First-principles data

## TiHfNi (Fmmm)
r²SCAN results
volume of the conventional unit cell: 388.4 Å³
number of formula units Z: 8